DFT results

Sn3TeSe8 (space group R-3m), +2.25% shear strain between [11-20] and [0001] by rVV10 => lowest optical phonon at the zone centre (negative if imaginary) 45.67 cm⁻¹
CaLaPS (space group R3m), (11-20) surface, ending in CaLaPS over CaLaPS, from the bulk band edges by DFT-HSE06 => surface ionization energy 4.45 eV
La3AlGe (space group Fmmm) by DFT-r2SCAN => colour CIELAB (L*) 81, colour CIELAB (a*) -2, colour CIELAB (b*) 1, colour CIELAB (C*) 3
YMnF$_7$ (space group #14) by r2SCAN+U => electrons per atom (filled shells, Y 4d) 0.9, band centre from the valence band top (filled shells, Y 4d) -2.51 eV, electrons per atom (filled shells, Mn 3d) 4.5, band centre from the valence band top (filled shells, Mn 3d) -3.50 eV, electrons per atom (filled shells, F 2p) 5.5, band centre from the valence band top (filled shells, F 2p) -1.80 eV
BiIn$_3$Te$_2$ (space group I4/mmm) by r2SCAN+rVV10 => wavelength (dip in reflectance) 530 nm, reflectance (dip in reflectance) 55 %
La2Sb5 (space group P21/m) by r2SCAN+rVV10 => energy of formation -0.89 eV/atom
TaB$_2$(10-12) (P6/mmm)/Cu$_2$ZnSiS$_4$(110) (Pmn2$_1$) interface, fit 2 by r2SCAN+rVV10 (remark: this method failed a lab check: work of separation) => work of separation 1.52 J/m²
MgAl(HPO$_4$)(PO$_4$)·2H$_2$O (space group P2$_1$) by DFT-r2SCAN => r2SCAN gap without the coupling 6.02 eV
AgGdOSe (space group P4bm) by DFT-r2SCAN => nearest neighbours (Gd–O) 2.27 Å, nearest neighbours (Ag–Se) 2.61 Å
Cs4Cu3F10 (space group C2) by r2SCAN shifted to the HSE06 gap => refractive index at long wavelengths 1.52, electronic permittivity 2.32, refractive index at 589 nm 1.54, birefringence at long wavelengths 0.027, birefringence at 589 nm 0.036, Abbe number 48
NbNiZn (space group P63/mmc) by DFT-r2SCAN (remark: metallic, and in good metals electrons carry most of the heat) => bulk over shear modulus 2.17, longitudinal sound speed 5.76 km/s, transverse sound speed 3.07 km/s, mean sound speed 3.43 km/s, Debye temperature 427 K, minimum lattice thermal conductivity 1.2 W/(m K)
CaNb$_3$O$_6$ (space group Immm) by DFT-r2SCAN => energy above hull 12 meV/atom, cohesive energy 6.72 eV/atom, density 5.65 g/cm³
CrNaSe$_4$V (space group Pm) by r2SCAN + SOC => orbital moments (spins along b, V) -0.026 μB
Ba$_6$Ni$_5$O$_{15}$(10-11) slab (space group R32) by DFT-r2SCAN (remark: may be polar) => surface energy 0.90 J/m2
CuIn$_2$AsSe$_2$ (space group #119) by DFT-HSE06 => theoretical least direct gap 0.52 eV, theoretical band gap with spin-orbit coupling 0.43 eV, theoretical least direct gap with spin-orbit coupling 0.43 eV
CsKYb2P2 (space group P4mm) by r2SCAN+rVV10 => electrons per atom (filled shells, Cs 5p) 5.9, band centre from the valence band top (filled shells, Cs 5p) -10.79 eV, electrons per atom (filled shells, K 3p) 6.0, band centre from the valence band top (filled shells, K 3p) -16.45 eV, electrons per atom (filled shells, Yb 5d) 1.6, electrons per atom (filled shells, Yb 4f) 13.8
SV(100) slab (space group Cmcm), S-terminated, with V beneath, from the bulk band edges by DFT-r2SCAN => surface electron affinity 3.72 eV
Br$_6$Rb$_2$SnZn (space group R-3) by r2SCAN+rVV10 shifted to the HSE06 gap => refractive index at long wavelengths 2.09, electronic permittivity 4.38, refractive index at 589 nm 2.27, birefringence at long wavelengths 0.034, birefringence at 589 nm 0.049, onset of direct absorption at 1 per μm 2.84 eV
ZnPb2Sn2Te5 (space group Imm2) by DFT-PBEsol => lowest optical phonon at the zone centre (negative if imaginary) -84.40 cm⁻¹
Ta4Ru (space group I4/m) by mBEEF => density of states within about 0.2 eV of the Fermi level 0.618 states/eV per atom
Ir$_3$Mo (space group P6$_3$/mmc), evaluated at temperature T = 300 K by DFT-r2SCAN => median free path (heat carriers) 33 nm, median speed (heat carriers) 2.2 km/s, median lifetime (heat carriers) 19 ps
AgTl2AsSe4 (space group P1), neutral H interstitial, 32-atom cell by MS1 => theoretical widest gap near the Fermi level 0.758 eV, theoretical gap between filled and empty levels 0.000 eV
Th3P4-type Nd$_3$Te$_4$ by SCAN (remark: 4f levels left out) => theoretical band gap 0.00 eV
Li2BaCd2Ge2 (space group R-3m), +2% uniaxial strain along [1-100], other dimensions held by DFT-PBEsol => mean distance to the nearest neighbour 2.815 Å, shortest distance from Cd to its first shell of neighbours 2.704 Å, longest distance from Cd to its first shell of neighbours 2.841 Å